Calculated properties

Calculations on tetragonal ZrSiAs (P4/nmm, No. 129) with PBE yield a unit cell volume (6 atoms) of 109.4 Å³ and a volume per atom of 18.23 Å³. Calculations on orthorhombic Ga6NP5 (Pmm2, No. 25) with PBEsol yield a cell volume V (12 atoms) of 221.2 Å³. Calculations on EuGe2-type CaSi2 with MACE-MPA-0 (machine-learned potential) yield a unit cell volume (Z = 1) of 63.47 Å³. Calculations on monoclinic RbK(NO3)2 (C2/c, No. 15) with r²SCAN yield a unit cell volume of 684.8 Å³, a number of formula units Z of 4 and a volume per atom of 17.12 Å³.